Task: estimate the a learned potential result for a-Si0.39Y0.34Al0.27O0.87N0.55.
Answer: density ρ 3.807 g cm⁻³, number density (ρN) 79.137 atoms/nm³ and average coordination number of the cations 4.908

Task: estimate the r2SCAN+rVV10 result for amorphous Si53Ca47 oxide (remark: a learned potential made the glass).
Answer: density ρ 2.79 g cm⁻³